Computed values

[r²SCAN+rVV10] La6Ge2Te3Se (C2/m, monoclinic): 4p-projected electron count per Se site in the occupied bands = 4.5, selenium 4p band centre (filled states only, Fermi level at zero) = -4.24 eV
[r2SCAN meta-GGA] NaPm(SeO4)2 (I-4m2, tetragonal): 5d-projected electron count per Pm site in the occupied bands = 1.1, occupied Pm 5d band centre relative to the VBM = -3.06 eV, 4p-projected electron count per Se site in the occupied bands = 1.4, occupied Se 4p band centre relative to the VBM = -5.17 eV, 2p-projected electron count per O site in the occupied bands = 4.9, occupied O 2p band centre relative to the VBM = -1.97 eV
[r2SCAN meta-GGA] Eu3Zr(PO4)4 (Cm, monoclinic): 3p-projected electron count per P site in the occupied bands = 1.0, phosphorus 3p band centre (filled states only, Fermi level at zero) = -7.12 eV, 2p-projected electron count per O site in the occupied bands = 4.9, oxygen 2p band centre (filled states only, Fermi level at zero) = -4.73 eV
[r2SCAN meta-GGA] Hf2TiNi3PdAs4 (Pm, monoclinic): 5d-projected electron count per Hf site in the occupied bands = 3.1, hafnium 5d band centre (filled states only, Fermi level at zero) = -3.35 eV, 3d-projected electron count per Ti site in the occupied bands = 3.0, titanium 3d band centre (filled states only, Fermi level at zero) = -2.30 eV, 3d-projected electron count per Ni site in the occupied bands = 8.9, nickel 3d band centre (filled states only, Fermi level at zero) = -2.32 eV
[r2SCAN meta-GGA] La2Pt8Si (Amm2, orthorhombic): 3p-projected electron count per Si site in the occupied bands = 2.8, silicon 3p band centre (filled states only, Fermi level at zero) = -4.48 eV
[r²SCAN+rVV10] C13H14FIN2 (P-1, triclinic): 5p-projected electron count per I site in the occupied bands = 4.9, occupied I 5p band centre relative to the VBM = -1.83 eV, 2p-projected electron count per F site in the occupied bands = 5.2, occupied F 2p band centre relative to the VBM = -6.56 eV
[r²SCAN+rVV10] C14H10N2O5 (P2_1, monoclinic): 2p-projected electron count per C site in the occupied bands = 2.7, occupied C 2p band centre relative to the VBM = -4.70 eV, 1s-projected electron count per H site in the occupied bands = 0.6, occupied H 1s band centre relative to the VBM = -5.89 eV, 2p-projected electron count per O site in the occupied bands = 4.5, occupied O 2p band centre relative to the VBM = -3.64 eV
[r2SCAN meta-GGA] TiZnAl6 (P4/mmm): 3d-projected electron count per Ti site in the occupied bands = 3.2, titanium 3d band centre (filled states only, Fermi level at zero) = -1.53 eV, 3d-projected electron count per Zn site in the occupied bands = 9.9, zinc 3d band centre (filled states only, Fermi level at zero) = -7.86 eV, 3p-projected electron count per Al site in the occupied bands = 2.3, aluminum 3p band centre (filled states only, Fermi level at zero) = -4.06 eV
[r2SCAN meta-GGA] VRhIr (Cmcm): 3d-projected electron count per V site in the occupied bands = 3.8, vanadium 3d band centre (filled states only, Fermi level at zero) = -2.03 eV, 4d-projected electron count per Rh site in the occupied bands = 8.2, rhodium 4d band centre (filled states only, Fermi level at zero) = -3.11 eV, 5d-projected electron count per Ir site in the occupied bands = 7.9, iridium 5d band centre (filled states only, Fermi level at zero) = -3.52 eV
[r²SCAN+U] Mo9O26 (P2/c): 4d-projected electron count per Mo site in the occupied bands = 3.3, occupied Mo 4d band centre relative to the VBM = -6.14 eV, 2p-projected electron count per O site in the occupied bands = 4.7, occupied O 2p band centre relative to the VBM = -4.66 eV
[r2SCAN meta-GGA] double perovskite Ba2InTaO6: 5d-projected electron count per Ta site in the occupied bands = 2.4, occupied Ta 5d band centre relative to the VBM = -3.18 eV, 2p-projected electron count per O site in the occupied bands = 5.1, occupied O 2p band centre relative to the VBM = -1.72 eV
[r2SCAN meta-GGA] Mg4GaGe3 (Pmm2): 4s-projected electron count per Ga site in the occupied bands = 1.4, gallium 4s band centre (filled states only, Fermi level at zero) = -6.73 eV, 4p-projected electron count per Ga site in the occupied bands = 3.0, gallium 4p band centre (filled states only, Fermi level at zero) = -3.35 eV, 4s-projected electron count per Ge site in the occupied bands = 1.6, germanium 4s band centre (filled states only, Fermi level at zero) = -8.99 eV
[r2SCAN meta-GGA] Cs2PbF4 (I4/mmm, tetragonal): 2p-projected electron count per F site in the occupied bands = 5.7, occupied F 2p band centre relative to the VBM = -3.32 eV
[r²SCAN+U] PbY2CoO6 (P2_1/c, monoclinic): 3d-projected electron count per Co site in the occupied bands = 7.2, occupied Co 3d band centre relative to the VBM = -2.58 eV, 2p-projected electron count per O site in the occupied bands = 5.0, occupied O 2p band centre relative to the VBM = -2.71 eV
[r²SCAN+U] CaTi2O4 (Pnma, orthorhombic): 3d-projected electron count per Ti site in the occupied bands = 2.2, occupied Ti 3d band centre relative to the VBM = -3.47 eV, 2p-projected electron count per O site in the occupied bands = 5.1, occupied O 2p band centre relative to the VBM = -4.95 eV
[r2SCAN meta-GGA] RhPtZnGa (Pmmm, orthorhombic): 4s-projected electron count per Ga site in the occupied bands = 1.2, gallium 4s band centre (filled states only, Fermi level at zero) = -7.82 eV, 4p-projected electron count per Ga site in the occupied bands = 2.3, gallium 4p band centre (filled states only, Fermi level at zero) = -4.72 eV